{"formula": "Re3Pt12Cu", "sg": "P4/mmm, tetragonal", "xc": "HSE06", "unit cell volume [Å³]": 236.4, "number of formula units Z": 1, "volume per atom [Å³]": 14.77}
{"formula": "Hf2CrN3", "sg": "C2/c, monoclinic", "xc": "PBEsol", "unit-cell volume (24 atoms) [Å³]": 253.3}
{"formula": "MnBiO4", "sg": "I4_1/amd, tetragonal", "xc": "PBEsol", "unit-cell volume [Å³]": 332.3, "number of formula units Z": 4}
{"formula": "Sc2GaAl", "sg": "Cmmm", "xc": "LDA", "volume of the unit cell [Å³]": 142.9, "number of formula units Z": 2, "volume per atom [Å³]": 17.86}
{"formula": "Ca2NiPtN", "sg": "P4/mmm, tetragonal", "xc": "r²SCAN", "unit cell volume [Å³]": 86.65, "number of formula units Z": 1, "volume per atom [Å³]": 17.33}
{"formula": "LaGa4", "sg": "I4/mmm, tetragonal", "xc": "r²SCAN", "unit cell volume [Å³]": 204.3, "number of formula units Z": 2}
{"formula": "Hf3Si3N8", "sg": "P-6, hexagonal", "xc": "PET-OMAD-S+D3(BJ) (machine-learned potential)", "volume of the conventional unit cell (Z = 1) [Å³]": 184.1}
{"formula": "chalcopyrite CuAlS2", "sg": "I-42d", "xc": "PBEsol", "cell volume V (16 atoms) [Å³]": 288.8}
{"formula": "GdCu2Sn2", "sg": "P4/nmm, tetragonal", "xc": "PBE+U", "volume of the unit cell (Z = 2) [Å³]": 210.0}
{"formula": "CsIrO3", "sg": "P6_3/mmc, hexagonal", "xc": "r²SCAN", "cell volume [Å³]": 547.5, "number of atoms in the cell": 30}
{"formula": "ZnIn2Se4", "sg": "P3m1, trigonal", "xc": "PET-OMat-S+D3(BJ) (machine-learned potential)", "unit cell volume [Å³]": 183.4, "number of atoms in the cell": 7, "volume per atom [Å³]": 26.20}
{"formula": "PdPtSi2", "sg": "P4mm, tetragonal", "xc": "PET-OMat-S (machine-learned potential)", "volume of the conventional unit cell [Å³]": 58.87, "number of atoms in the cell": 4, "volume per atom [Å³]": 14.72}